First-principles data

Crystal  Space group  Functional  Result
monoclinic yttrium iron carbide Y7Fe4C9  C2/m  DFT (r2SCAN)  ΔE_hull 15 meV atom⁻¹; cohesive energy of the solid 6.17 eV atom⁻¹; total density of states (TDOS) at E_F 0.15 per eV per atom; bare electronic specific heat coefficient γ 6.8 mJ/(mol K²); ρ_calc 5.31 g/cm³
Ti6PtSb2  P-62m  DFT (r2SCAN)  ΔE_hull 29 meV atom⁻¹; cohesive energy of the solid 4.93 eV atom⁻¹; total density of states (TDOS) at E_F 0.77 per eV per atom; bare electronic specific heat coefficient γ 16.29 mJ/(mol K²); ρ_calc 7.41 g/cm³; formation energy with SOC -0.618 eV atom⁻¹